| compound | space group | theory | result |
|---|---|---|---|
| Mg2PtSi2 | P4/mbm | r2SCAN | ω_p 3.95 eV; RMS Fermi velocity 5.86 ×10⁵ m/s; ρ·λ 20.5 ×10⁻¹⁶ Ω m²; ω_p,min 2.80 eV; ω_p,max 5.57 eV; best-axis ρλ 10.5 ×10⁻¹⁶ Ω m² |
| Y3TiFe8 | R3m | r2SCAN | ω_p 2.88 eV; RMS Fermi velocity 3.28 ×10⁵ m/s; ρ·λ 25.3 ×10⁻¹⁶ Ω m²; ω_p,min 2.77 eV; ω_p,max 2.92 eV; best-axis ρλ 24.8 ×10⁻¹⁶ Ω m² |
| TiVInC | P-6m2 | r2SCAN | ω_p 2.60 eV; RMS Fermi velocity 3.10 ×10⁵ m/s; ρ·λ 26.4 ×10⁻¹⁶ Ω m²; ω_p,min 1.86 eV; ω_p,max 2.90 eV; best-axis ρλ 20.8 ×10⁻¹⁶ Ω m² |
| NaPdH3 | Pm-3m | r2SCAN | ω_p 6.88 eV; RMS Fermi velocity 12.0 ×10⁵ m/s; ρ·λ 12.6 ×10⁻¹⁶ Ω m² |
| ordered NiIn0.5Al0.5 | P4/mmm | r2SCAN | ω_p 6.50 eV; RMS Fermi velocity 7.11 ×10⁵ m/s; ρ·λ 8.51 ×10⁻¹⁶ Ω m²; ω_p,min 6.04 eV; ω_p,max 6.72 eV; best-axis ρλ 7.90 ×10⁻¹⁶ Ω m² |
| Pt7Ag | Fm-3m | r2SCAN | ω_p 6.97 eV; RMS Fermi velocity 4.70 ×10⁵ m/s; ρ·λ 5.32 ×10⁻¹⁶ Ω m² |
| Ni2ZnGe2 | P-3m1 | r2SCAN | ω_p 4.79 eV; RMS Fermi velocity 7.34 ×10⁵ m/s; ρ·λ 16.1 ×10⁻¹⁶ Ω m²; ω_p,min 4.65 eV; ω_p,max 5.08 eV; best-axis ρλ 14.4 ×10⁻¹⁶ Ω m² |
| Mg2Cu4Au3 | C2/m | r2SCAN | ω_p 7.11 eV; RMS Fermi velocity 10.2 ×10⁵ m/s; ρ·λ 10.3 ×10⁻¹⁶ Ω m²; ω_p,min 6.28 eV; ω_p,max 7.97 eV; best-axis ρλ 8.28 ×10⁻¹⁶ Ω m² |
| As2Se3 | P-31c | r²SCAN+rVV10 | ω_p 0.78 eV; RMS Fermi velocity 4.74 ×10⁵ m/s; ρ·λ 398 ×10⁻¹⁶ Ω m²; ω_p,min 0.75 eV; ω_p,max 0.79 eV; best-axis ρλ 387 ×10⁻¹⁶ Ω m² |
| Ti2MnRh | Fm-3m | r2SCAN | ω_p 3.15 eV; RMS Fermi velocity 4.66 ×10⁵ m/s; ρ·λ 25.1 ×10⁻¹⁶ Ω m² |
| Mg5InGa6 | Immm | r2SCAN | ω_p 8.38 eV; RMS Fermi velocity 12.2 ×10⁵ m/s; ρ·λ 8.95 ×10⁻¹⁶ Ω m²; ω_p,min 7.60 eV; ω_p,max 8.77 eV; best-axis ρλ 8.19 ×10⁻¹⁶ Ω m² |
| Cu3OF5 | P1 | r2SCAN | ω_p 0.31 eV; RMS Fermi velocity 0.82 ×10⁵ m/s; ρ·λ 466 ×10⁻¹⁶ Ω m²; ω_p,min 0.17 eV; ω_p,max 0.48 eV; best-axis ρλ 214 ×10⁻¹⁶ Ω m² |
| Y6Ru2Ag | Immm | r2SCAN | ω_p 1.52 eV; RMS Fermi velocity 1.62 ×10⁵ m/s; ρ·λ 37.8 ×10⁻¹⁶ Ω m²; ω_p,min 1.23 eV; ω_p,max 1.74 eV; best-axis ρλ 30.5 ×10⁻¹⁶ Ω m² |
| SrPtAsO6 | P312 | r2SCAN | ω_p 0.58 eV; RMS Fermi velocity 0.76 ×10⁵ m/s; ρ·λ 117 ×10⁻¹⁶ Ω m²; ω_p,min 0.41 eV; ω_p,max 0.64 eV; best-axis ρλ 98.2 ×10⁻¹⁶ Ω m² |
| YCo2Rh2B4 | P42mc | r2SCAN | ω_p 1.69 eV; RMS Fermi velocity 2.10 ×10⁵ m/s; ρ·λ 43.1 ×10⁻¹⁶ Ω m²; ω_p,min 0.94 eV; ω_p,max 1.95 eV; best-axis ρλ 34.4 ×10⁻¹⁶ Ω m² |
| CaAg3 | P63/mmc | r2SCAN | ω_p 6.07 eV; RMS Fermi velocity 8.96 ×10⁵ m/s; ρ·λ 12.3 ×10⁻¹⁶ Ω m²; ω_p,min 5.88 eV; ω_p,max 6.43 eV; best-axis ρλ 10.9 ×10⁻¹⁶ Ω m² |